Simulation summary

[r²SCANh] Cu2B2Se3S (C2): volume of the unit cell (16 atoms) = 257.8 Å³
[vdW-DF-cx] Lu4IrAuAg2 (R-3m): conventional cell volume (hexagonal axes) = 491.1 Å³, number of atoms in the cell = 24
[MACE-MPA-0 (machine-learned potential)] Ni5PdFeCo (P4/mmm): unit-cell volume (Z = 1) = 93.63 Å³
[r²SCAN+rVV10] PdCeTlSe3 (P21/m): conventional cell volume = 331.4 Å³, number of atoms in the cell = 12, volume per atom = 27.62 Å³
[r2SCAN] HgBaO2 (P6322): conventional cell volume = 508.1 Å³, number of formula units Z = 6, volume per atom = 21.17 Å³
[r²SCAN+U] Ca2VO4(O2) (P21/c): unit-cell volume = 498.6 Å³, number of atoms in the cell = 36, volume per atom = 13.85 Å³
[PBE] Ti4IrAg3 (P4/mmm): volume of the unit cell (Z = 1) = 135.2 Å³
[PBEsol] GaNa3O3 (C2/m): cell volume V = 379.7 Å³, number of atoms in the cell = 28
[r²SCAN+rVV10] MnVTe3 (R-3): unit cell volume (hexagonal axes) = 768.9 Å³, number of formula units Z = 6
[r²SCAN+U] Mn2OF3 (P-1): volume of the unit cell = 133.1 Å³, number of formula units Z = 2, volume per atom = 11.09 Å³
[PBEsol] Sn2SrCs2Se4 (C2/m): unit cell volume (18 atoms) = 610.0 Å³
[PBE] NiMo12Si3 (Pmmm): unit cell volume = 235.5 Å³, number of atoms in the cell = 16